Computed values

With DFT-r2SCAN, we obtain for tolovkite (IrSbS) (space group P213) (remark: signs depend on the cell's orientation) a SHG tensor component d$_{14}$ of -15.9 pm/V. Calculations on CdZn2Se3 (space group Cc) with DFT-r2SCAN (remark: signs depend on the cell's orientation) yield a SHG tensor component d$_{33}$ of 28.1 pm/V, a SHG tensor component d$_{11}$ of -21.2 pm/V, a SHG tensor component d$_{12}$ of 20.8 pm/V, a SHG tensor component d$_{32}$ of -14.9 pm/V, a SHG tensor component d$_{31}$ of -14.6 pm/V and a SHG tensor component d$_{13}$ of 0.37 pm/V. With DFT-r2SCAN, we obtain for Tl$_{3}$PO$_{4}$ (space group P6$_{3}$) (remark: signs depend on the cell's orientation) a SHG tensor component d$_{33}$ of -11.6 pm/V and a SHG tensor component d$_{31}$ of 2.73 pm/V. Calculations on NaTb(SO4)2·H2O (space group P3121) with DFT-r2SCAN (remark: signs depend on the cell's orientation) yield a SHG tensor component d$_{11}$ of 0.01 pm/V. Calculations on BaZnSiO$_{4}$ (space group P6$_{3}$) with DFT-r2SCAN (remark: signs depend on the cell's orientation) yield a SHG tensor component d$_{33}$ of 0.75 pm/V and a SHG tensor component d$_{31}$ of -0.47 pm/V. With DFT-r2SCAN, we obtain for Ba2MoO3F4 (space group Cc) (remark: signs depend on the cell's orientation) a SHG tensor component d$_{33}$ of -4.95 pm/V, a SHG tensor component d$_{13}$ of 2.74 pm/V, a SHG tensor component d$_{32}$ of -1.24 pm/V, a SHG tensor component d$_{31}$ of -1.23 pm/V, a SHG tensor component d$_{12}$ of 0.62 pm/V and a SHG tensor component d$_{11}$ of 0.33 pm/V. Calculations on Zn2TeSe (space group P3m1) with DFT-r2SCAN (remark: signs depend on the cell's orientation) yield a SHG tensor component d$_{33}$ of -47.7 pm/V, a SHG tensor component d$_{31}$ of 11.0 pm/V and a SHG tensor component d$_{22}$ of -10.3 pm/V.